Simulation summary

When Y2Si3O3N4 (P-421m) is calculated with MPB, on r2SCAN with the gap of HSE06, the minimum waveguide pitch (two guides, λ = 532 nm) is 957 nm.